DFT results

Formula; Space group; System; Method; Remark; Magnetic ions' share of the states at the poorer edge of the gap by DMFT, taken as 0 if there is no gap or a wide band sets it [%]; Electronic heat capacity coefficient by DMFT [mJ/(mol K²)]
Be4Mn4Nb3Sc; Pmm2; double counting: fixed, bands: pbesol, kelvin: 600; PBEsol+DMFT at 600 K with a fixed double counting; -; 0.00; 40
Dy4CoCd; F-43m; -; PBEsol+DMFT at 600 K with a fixed double counting; 4f levels left out; 0.00; 12.84